DFT results

spinel Sn2GeN4 / r2SCAN meta-GGA / enthalpy of formation 0.11 eV/atom
Cu2InBSe4 (I-4) / r2SCAN, Reuss's bound at 300 K / r2SCAN Reuss-averaged bulk modulus at 300 K 71.5 GPa
Ba2CrO4 (Pnma) / r2SCAN+U / paramagnetic Curie–Weiss temperature -1.4 K
TmOI (P4/nmm), absolute temperature 300 K / r2SCAN+rVV10 / phononic part of the thermal conductivity for heat flow along the crystallographic a axis 8.6 W m-1 K-1 / κL,b 8.6 W m-1 K-1 / κL,c 0.65 W m-1 K-1
Cs2SeN2 (R-3m) / HSE06 hybrid DFT / enthalpy of formation -0.67 eV/atom
VCuGa (I4mm) / r2SCAN meta-GGA / incompressibility 134 GPa
VMoGe4 (Cmmm) / DFT-LDA / enthalpy of formation -0.22 eV/atom
Zn4V2O9 (P21), interstitial zinc (Zn_i) / r2SCAN with HSE06 band edges / no-phonon line energy for hole trapping by the defect in charge state +1 2.80 eV
BaTe4O9 (C2/c) / DFT-LDA / enthalpy of formation -1.63 eV/atom
Sr2CuGe3 (Fmmm) / r2SCAN meta-GGA / R at λ = 450 nm 46 % / R at λ = 550 nm 43 % / R at λ = 633 nm 42 % / R at λ = 650 nm 42 %
KAuC2 (P42/mmc), +2.4% (001) biaxial strain / r2SCAN meta-GGA / mean atomic volume 25.4 A^3/atom
zinc-blende CdSe (F-43m), antisite cadmium on the selenium sublattice (CdSe), under the most favorable growth conditions for the defect / r2SCAN+rVV10 with HSE06 band edges / defect formation energy at the valence band maximum (q = +2) -0.18 eV
NbS2Br2 in bilayer form / r2SCAN+rVV10 / energy per unit area required to separate the layers 0.22 J/m2 / shear-mode force constant per unit area 10.4 GPa/nm / z_min(upper-layer nuclei) − z_max(lower-layer nuclei) 2.479 Å
MnB2 (P63/mmc) / r2SCAN meta-GGA / min. optical phonon freq. at Γ (imag. as negative) 142.3 cm-1
Sc5HfPd4 (P4/mmm) / r2SCAN meta-GGA / N_3d(EF) of Sc in states/(eV·Sc atom) 0.72 / N_5d(EF) of Hf in states/(eV·Hf atom) 1.10 / N_4d(EF) of Pd in states/(eV·Pd atom) 0.16
La3MgRh (C2/m) / r2SCAN meta-GGA / interband imaginary permittivity ε″ at 0.5 eV 63 / interband imaginary permittivity ε″ at 0.75 eV 49 / interband imaginary permittivity ε″ at 1 eV 41 / interband imaginary permittivity ε″ at 1.25 eV 35 / interband imaginary permittivity ε″ at 1.5 eV 29 / interband imaginary permittivity ε″ at 2 eV 17
C16H22N10O10 (P-1) / HSE06 hybrid DFT / calculated band gap 3.87 eV
AgNaCdSiS4 (I-4) / Hartree-Fock / GH 16.88 GPa / isotropic Young's modulus in the Voigt–Reuss–Hill (VRH) scheme 44.73 GPa / elastic modulus C11 60.86 GPa / elastic modulus C12 39.68 GPa / elastic modulus C13 30.11 GPa
HfZr2Ir3 (Immm) / r2SCAN meta-GGA / mean atomic volume 18.1 A^3/atom
TaNi2Cu (Pmmn) / r2SCAN meta-GGA / density of states at the Fermi level with spin-orbit coupling 0.51 per eV per atom / spin-orbit-corrected cohesive energy E_coh 5.35 eV/atom
ZnFeSi2O6 (C2/c) / HSE06 hybrid DFT / magnitude of the largest Fe magnetic moment within atomic spheres 3.44 μ_B
Hg2NiTeO6 (R-3) / r2SCAN+U / in-plane electron effective mass m*ab 0.19 m₀ / c-axis electron effective mass 0.23 m₀
CoMnGaSe4 (P4122) / r2SCAN meta-GGA / spontaneous magnetization 0.41 T / P(EF) 100 %
Sm6WMo5O18 (P21), neutral Mo vacancy / r2SCAN+U (remark: 4f moments left out) / change in total cell magnetization due to one vacancy 0.00 μ_B